{"formula": "BaSi4O9", "sg": "P-6c2, no. 188", "case": "electron carriers", "xc": "r2SCAN+SOC", "thermoelectric power (TEP) at 900 K with doping of 1e+18 per cubic centimetre [μV K⁻¹]": -588, "thermoelectric power (TEP) at 900 K with doping of 1e+19 per cubic centimetre [μV K⁻¹]": -391, "thermoelectric power (TEP) at 900 K with doping of 1e+20 per cubic centimetre [μV K⁻¹]": -205, "thermoelectric power (TEP) at 900 K with doping of 1e+21 per cubic centimetre [μV K⁻¹]": -88}
{"formula": "Pd5Zn", "sg": "P-62m, no. 189", "xc": "r2SCAN meta-GGA", "nearest-neighbour Pd–Pd distance [Å]": 2.71, "minimum Pd–Zn interatomic distance [Å]": 2.74}
{"formula": "TaMn3Pt12", "sg": "P4/mmm, no. 123", "xc": "r2SCAN+SOC", "tantalum orbital moment m_orb for S ∥ c [μB]": 0.000}
{"formula": "a-Ge0.72Si0.15Bi0.13O1.935", "xc": "r2SCAN+rVV10", "remark": "a learned potential made the glass", "mass density [g/cm^3]": 4.043, "Young's modulus of elasticity [GPa]": 44.035, "avg. CN of cations": 4.095, "average bond length [Å]": 1.789, "formation energy per atom [eV per atom]": -1.869}
{"formula": "Sc2Zn2In", "sg": "P4/mbm", "case": "(201) surface", "xc": "r2SCAN meta-GGA", "γ_surf [J/m2]": 1.27}
{"formula": "In (101)/M′-fergusonite-type YTaO4 (−111) stack", "xc": "r2SCAN+rVV10", "remark": "this method failed a lab check: a work of adhesion's change between two substrates", "interfacial cleavage energy [J/m2]": 0.45, "W_adh (upper limit 2 × metal surface energy) [J/m2]": 0.45, "wetting angle θ [degrees]": 97}
{"formula": "Sr6Sn2NS", "sg": "Fm-3m, no. 225", "xc": "r2SCAN+rVV10", "density of states at the Fermi level with spin-orbit coupling [per eV per atom]": 0.52}
{"formula": "LaRhPtAl2", "sg": "P4/nmm", "xc": "r2SCAN meta-GGA", "reflectance at 450 nm [%]": 50, "reflectance at 550 nm [%]": 53, "reflectance at 633 nm [%]": 54, "reflectance at 650 nm [%]": 54}